First-principles data

With DFT-r2SCAN, we obtain for F4In2KTl (Pm) an average bond length from Tl to its 4 closest atoms of 2.750 Å and an average bond length from In to its 4 closest atoms of 2.351 Å.